Computed values

hexagonal neodymium iridium boride NdIr3B2 [P6/mmm]
functional: r²SCAN
reflectivity at 450 nm: 46 %
reflectivity at 550 nm: 55 %
reflectivity at 633 nm: 57 %
reflectivity at 650 nm: 56 %

tetragonal Ta5W4Zn intermetallic [P4/mmm]
functional: r²SCAN
reflectivity at 450 nm: 50 %
reflectivity at 550 nm: 55 %
reflectivity at 633 nm: 56 %
reflectivity at 650 nm: 57 %

orthorhombic Sc4SeS3 [Cmmm]
functional: r²SCAN
reflectivity at 450 nm: 21 %
reflectivity at 550 nm: 58 %
reflectivity at 633 nm: 67 %
reflectivity at 650 nm: 68 %

monoclinic niobium phosphide Nb7P4 [C2/m]
functional: r²SCAN
reflectivity at 450 nm: 52 %
reflectivity at 550 nm: 55 %
reflectivity at 633 nm: 56 %
reflectivity at 650 nm: 56 %

tetragonal MnPdPt2 intermetallic [I4/mmm]
functional: r²SCAN
reflectivity at 450 nm: 65 %
reflectivity at 550 nm: 65 %
reflectivity at 633 nm: 67 %
reflectivity at 650 nm: 66 %

ScFe2B2C [I4/mmm]
functional: r²SCAN
reflectivity at 450 nm: 49 %
reflectivity at 550 nm: 57 %
reflectivity at 633 nm: 57 %
reflectivity at 650 nm: 57 %

CsCl-type EuS
functional: r²SCAN
reflectivity at 450 nm: 26 %
reflectivity at 550 nm: 20 %
reflectivity at 633 nm: 16 %
reflectivity at 650 nm: 15 %

trigonal Co2Cu intermetallic [P-3m1]
functional: r²SCAN
reflectivity at 450 nm: 57 %
reflectivity at 550 nm: 64 %
reflectivity at 633 nm: 68 %
reflectivity at 650 nm: 69 %

RhIrPdPt [R3m]
functional: r²SCAN
reflectivity at 450 nm: 70 %
reflectivity at 550 nm: 75 %
reflectivity at 633 nm: 75 %
reflectivity at 650 nm: 76 %

tetragonal CaCu4Ga8 intermetallic [I4/mmm]
functional: r²SCAN
reflectivity at 450 nm: 72 %
reflectivity at 550 nm: 74 %
reflectivity at 633 nm: 75 %
reflectivity at 650 nm: 76 %

cubic NbMoMn4 intermetallic [F-43m]
functional: r²SCAN
reflectivity at 450 nm: 56 %
reflectivity at 550 nm: 57 %
reflectivity at 633 nm: 58 %
reflectivity at 650 nm: 59 %

tetragonal calcium zinc germanide Ca5Zn4Ge [P4/mmm]
functional: r²SCAN
reflectivity at 450 nm: 55 %
reflectivity at 550 nm: 56 %
reflectivity at 633 nm: 57 %
reflectivity at 650 nm: 57 %

CaLaPd2Zn2 [P-3m1]
functional: r²SCAN
reflectivity at 450 nm: 51 %
reflectivity at 550 nm: 57 %
reflectivity at 633 nm: 63 %
reflectivity at 650 nm: 63 %

tetragonal Mg5Ag4Al intermetallic [P4/mmm]
functional: r²SCAN
reflectivity at 450 nm: 81 %
reflectivity at 550 nm: 83 %
reflectivity at 633 nm: 81 %
reflectivity at 650 nm: 80 %

SnBi2Se [P21/m]
functional: r²SCAN+rVV10
reflectivity at 450 nm: 52 %
reflectivity at 550 nm: 53 %
reflectivity at 633 nm: 54 %
reflectivity at 650 nm: 56 %

hexagonal LiCd3 intermetallic [P63/mmc]
functional: r²SCAN
reflectivity at 450 nm: 78 %
reflectivity at 550 nm: 83 %
reflectivity at 633 nm: 84 %
reflectivity at 650 nm: 84 %

Ti4TaC5 [I4/m]
functional: r²SCAN
reflectivity at 450 nm: 45 %
reflectivity at 550 nm: 45 %
reflectivity at 633 nm: 45 %
reflectivity at 650 nm: 44 %

La6BiAs2S3 [C2/m]
functional: r²SCAN+rVV10
reflectivity at 450 nm: 29 %
reflectivity at 550 nm: 28 %
reflectivity at 633 nm: 23 %
reflectivity at 650 nm: 22 %

cubic ScNbZn4 intermetallic [F-43m]
functional: r²SCAN
reflectivity at 450 nm: 47 %
reflectivity at 550 nm: 52 %
reflectivity at 633 nm: 49 %
reflectivity at 650 nm: 50 %

hexagonal LaZn2 intermetallic [P6/mmm]
functional: r²SCAN
reflectivity at 450 nm: 58 %
reflectivity at 550 nm: 63 %
reflectivity at 633 nm: 60 %
reflectivity at 650 nm: 62 %

MgPdGa4 [Cmcm]
functional: r²SCAN
reflectivity at 450 nm: 74 %
reflectivity at 550 nm: 74 %
reflectivity at 633 nm: 72 %
reflectivity at 650 nm: 71 %

hexagonal Ba2Mg6Zn3 intermetallic [P-62m]
functional: r²SCAN
reflectivity at 450 nm: 59 %
reflectivity at 550 nm: 61 %
reflectivity at 633 nm: 72 %
reflectivity at 650 nm: 75 %

TbMn6Sn6 [P6/mmm]
functional: r²SCAN
reflectivity at 450 nm: 48 %
reflectivity at 550 nm: 55 %
reflectivity at 633 nm: 57 %
reflectivity at 650 nm: 58 %

rhombohedral YCo intermetallic [R-3m]
functional: r²SCAN+rVV10
reflectivity at 450 nm: 49 %
reflectivity at 550 nm: 53 %
reflectivity at 633 nm: 50 %
reflectivity at 650 nm: 50 %